When MoTeCl3O2F3 (Cm) is calculated with at 0 K, r²SCAN+rVV10, the largest clamped Pockels coefficient r is 14.97 pm/V, the largest clamped n³r is 95.7 pm/V and the clamped n³r over the permittivity along the field in the best direction is 15.76 pm/V.